Simulation summary

When trigonal SrZn2N2 (0001) (P-3m1, No. 164) (top layer Zn, then N) is calculated with r2SCAN, the surface energy γ is 1.07 J/m2.

When tetragonal Sc2Ru5AlSi2 (P4/mbm, No. 127) is calculated with r2SCAN, the elastic tensor component C11 is 295 GPa, the elastic tensor component C12 is 167 GPa, the elastic tensor component C13 is 124 GPa, the elastic tensor component C33 is 349 GPa, the elastic tensor component C44 is 98.6 GPa and the elastic tensor component C66 is 113 GPa.

When rhombohedral GaTe (R-3m, No. 166) is calculated with r2SCAN with spin–orbit coupling (remark: The undoped crystal's own electrons and holes change the coefficient by 10 μV/K or more up to 10¹⁸ per cm³ at 600 K and up to 10¹⁹ at 900 K, and the second set's often at heavier doping and lower temperature too. Those values, of which some even have their sign reversed, hang on the gap, and on giving electrons and holes the same relaxation time. r2SCAN usually makes a gap too narrow. HSE06 gives these bands a gap of 0.69 eV), the undoped conductivity σ along lattice vector a divided by scattering time τ at 300 K is 0.0011 ×10¹⁸ per Ω m s, the undoped conductivity σ along lattice vector a divided by scattering time τ at 600 K is 0.10 ×10¹⁸ per Ω m s, the undoped conductivity σ along lattice vector a divided by scattering time τ at 900 K is 0.59 ×10¹⁸ per Ω m s, the undoped electrical conductivity over relaxation time along the c axis at 300 K is 0.0026 ×10¹⁸ per Ω m s, the undoped electrical conductivity over relaxation time along the c axis at 600 K is 0.21 ×10¹⁸ per Ω m s and the undoped electrical conductivity over relaxation time along the c axis at 900 K is 1.1 ×10¹⁸ per Ω m s.

We ran r2SCAN+rVV10 and r2SCAN on rhombohedral Mg2TeS (R3m, No. 160) and found that its electron Fröhlich coupling constant is 0.748, its stabilisation energy of the electron polaron is 32 meV, its electron polaron mass is 0.30 mₑ, its hole Fröhlich coupling constant is 1.46, its hole-polaron binding energy E_b is 64 meV and its polaron mass for holes is 1.4 mₑ.

We ran r2SCAN on orthorhombic LaScGa3 (Cmcm, No. 63) and found that its electric field gradient V_zz at La is -3.83 ×10²¹ V/m², its La-site field-gradient asymmetry parameter is 0.60, its unsigned quadrupole coupling constant (QCC) of La is 19.1 MHz, its highest nuclear quadrupole resonance frequency of lanthanum is 3.93 MHz, its electric field gradient V_zz at Sc is -2.18 ×10²¹ V/m² and its Sc-site field-gradient asymmetry parameter is 0.10.

We ran GFN1-xTB (tight binding) on Al5P4Sb (I-4m2) and found that its Voigt–Reuss–Hill shear modulus is 23.23 GPa, its Hill-averaged Young's modulus is 62.86 GPa, its elastic stiffness coefficient c11 is 123.3 GPa, its elastic stiffness coefficient c12 is 33.91 GPa, its elastic stiffness coefficient c13 is 56.16 GPa and its elastic stiffness coefficient c33 is 101.8 GPa.

When K6TeCl4 (Cmcm) is calculated with r2SCAN+rVV10, the number of 3p electrons per potassium atom in filled states is 6.0, the occupied K 3p band centre relative to the VBM is -14.22 eV, the number of 5s electrons per tellurium atom in filled states is 1.8, the occupied Te 5s band centre relative to the VBM is -9.25 eV, the number of 5p electrons per tellurium atom in filled states is 5.4 and the occupied Te 5p band centre relative to the VBM is -0.86 eV.

When n-type carriers in tetragonal La3MoN5 (I4/mcm, No. 140) is calculated with HSE06 with spin–orbit coupling, the Seebeck coefficient at 900 K and a carrier concentration of 1e+18 cm⁻³ is -736 uV/K, the Seebeck coefficient at 900 K and a carrier concentration of 1e+19 cm⁻³ is -542 uV/K, the Seebeck coefficient at 900 K and a carrier concentration of 1e+20 cm⁻³ is -345 uV/K and the Seebeck coefficient at 900 K and a carrier concentration of 1e+21 cm⁻³ is -157 uV/K.

We ran r2SCAN with spin–orbit coupling on n-type carriers in cubic NdSb (Fm-3m, No. 225) (remark: The undoped crystal's own electrons and holes change the coefficient by 10 μV/K or more up to 10²⁰ per cm³ at 300 K, up to 10²¹ at 600 K and up to 10²¹ at 900 K, and the second set's often at heavier doping and lower temperature too. Those values hang on the overlap, and on giving electrons and holes the same relaxation time. r2SCAN can close a real gap. In the DFT code and without spin-orbit coupling, HSE06 gives these bands no gap) and found that its (S²σ/τ)_max at T = 300 K is 1.7 ×10¹⁰ W/(m K² s), its (S²σ/τ)_max at T = 600 K is 6.5 ×10¹⁰ W/(m K² s) and its (S²σ/τ)_max at T = 900 K is 14 ×10¹⁰ W/(m K² s).

When Mg2Zn3Al (R-3m) is calculated with r2SCAN, the σ_abs/V for a small spherical nanoparticle in water at λ = 400–700 nm is 6.5 μm²/μm³ and the σ_abs/V for a small spherical nanoparticle in water at λ = 700–1350 nm is 1.8 μm²/μm³.

When rhombohedral Mg4ZnSeTe4 (R3m, No. 160) is calculated with PBEsol, the directionally averaged hole effective mass (harmonic mean) is 0.360 mₑ.

When monoclinic Cs2RbCrO4 (C2, No. 5) is calculated with r2SCAN+U shifted to the HSE06 gap, the RI (long-wavelength limit) is 1.73, the high-frequency dielectric constant ε_∞ is 3.01, the n(589 nm) is 1.78, the birefringence in the long-wavelength limit is 0.018, the refractive-index anisotropy at 589 nm is 0.021 and the energy at which direct absorption first reaches 1 per micrometre is 2.51 eV.